{"formula": "Ba3YRh2O9", "sg": "P-3m1", "xc": "r²SCAN", "plasma frequency [eV]": 1.26, "rms Fermi velocity [×10⁵ m/s]": 1.63, "resistivity times mean free path [×10⁻¹⁶ Ω m²]": 53.7, "lowest plasma frequency [eV]": 1.09, "highest plasma frequency [eV]": 1.34, "resistivity times mean free path along best axis [×10⁻¹⁶ Ω m²]": 50.7}